Computed values

tetragonal Cu2PbGeSe4 [I-4] by PBE → volume of the unit cell (16 atoms) 418.9 Å³
SrTiGa4 [P6/mmm] by PET-OMat-S (machine-learned potential) → cell volume V (Z = 1) 125.7 Å³
monoclinic NiTi4S8 [C2/m] by r²SCAN → unit cell volume 458.9 Å³, number of formula units Z 2
monoclinic NaCaMgAlSi4O12 [C2] by r²SCAN → cell volume 420.0 Å³, number of atoms in the cell 40
monoclinic Y6Si2AsTe3 [C2/m] by r2SCAN+rVV10 → cell volume 649.0 Å³, number of atoms in the cell 24
tetragonal HgTl2 [I4/mmm] by r²SCAN → conventional cell volume (6 atoms) 172.1 Å³
tetragonal Ba2ZrTaO6 [P4/mmm] by AM05 → unit cell volume (Z = 1) 141.0 Å³
rhombohedral ZnCdSn2O6 [R3] by PBEsol → unit cell volume (hexagonal axes) 362.9 Å³, number of formula units Z 3
hexagonal Zr3Cu4SiGe [P-6] by PET-OMAD-S (machine-learned potential) → volume of the unit cell (9 atoms) 137.5 Å³
rhombohedral LuIn3GaN5 [R3m] by PBEsol → unit cell volume (hexagonal axes) 445.0 Å³, number of atoms in the cell 30, volume per atom 14.83 Å³
Ba2Ga2Al2Se5S3 [P1] by PBEsol → conventional cell volume 376.0 Å³, number of formula units Z 1, volume per atom 26.86 Å³
orthorhombic ordered Cd0.25Hg0.75S0.25Te0.75 [Amm2] by optPBE-vdW → conventional cell volume 552.6 Å³, number of atoms in the cell 16, volume per atom 34.54 Å³
orthorhombic Pd6Li6Zn2SnGe [Fmm2] by PET-OMat-S (machine-learned potential) → unit cell volume 951.7 Å³, number of formula units Z 4
rhombohedral HfTi2In2C2 [R-3m] by r²SCAN → unit cell volume (hexagonal axes, 21 atoms) 329.7 Å³
tetragonal V3In [P4/mmm] by vdW-DF2 → volume of the unit cell 65.59 Å³, number of atoms in the cell 4
tetragonal Ti4AlGe [I422] by r²SCAN → cell volume 198.1 Å³, number of formula units Z 2
orthorhombic Y2Cu2In [Immm] by PET-OMat-S (machine-learned potential) → volume of the conventional unit cell (10 atoms) 212.9 Å³
rocksalt HfC [Fm-3m] by PBE → cell volume V (Z = 4) 101.1 Å³
orthorhombic CaPdCd2 [Pnma] by r²SCAN → cell volume (Z = 4) 357.3 Å³, volume per atom 22.33 Å³
rhombohedral Sr8Ir4CoPt3 [R3m] by PBEsol → volume of the conventional unit cell (hexagonal axes, 48 atoms) 1534 Å³
Hg7S5Te2 [R3m] by r²SCAN → unit-cell volume (hexagonal axes, Z = 3) 1200 Å³, volume per atom 28.58 Å³
trigonal KLa2NbO6 [P-31m] by r²SCAN → volume of the conventional unit cell 212.6 Å³, number of formula units Z 1, volume per atom 21.26 Å³
orthorhombic Cd3Ga2As2Se2S [Pmn2_1] by r²SCAN → cell volume V (20 atoms) 510.2 Å³, volume per atom 25.51 Å³
trigonal Hg2SSe [P3m1] by PBEsol+D3 → unit cell volume 107.5 Å³, number of formula units Z 1, volume per atom 26.87 Å³